DFT results

Calculations on BaPd2S4 (space group No. 11) with r²SCAN shifted to the HSE06 gap yield a zero-frequency electronic refractive index of 2.90, an ε_inf of 8.41, a n at 589 nm of 3.62, a long-wavelength birefringence of 0.149, an optical anisotropy Δn (589 nm) of 0.446 and a direct-transition absorption onset at α = 1 × 10⁴ cm⁻¹ of 2.06 eV.